Calculated properties

Fe1 S5 U2 (No. 15) was studied in r²SCAN, where its convex hull distance ΔE_hull equals 0.0 meV per atom, its cohesive energy equals 5.30 eV per atom, its density ρ equals 7.03 g cm⁻³ and its formation energy with SOC equals -1.504 eV per atom. K2 O6 Pd2 Zn1 (No. 12) was studied in r²SCAN, where its convex hull distance ΔE_hull equals 0.0 meV per atom, its cohesive energy equals 3.72 eV per atom and its density ρ equals 5.03 g cm⁻³.